First-principles data

* orthorhombic GaLiS2: HSEsol unit cell volume (Z = 4) 314.2 Å³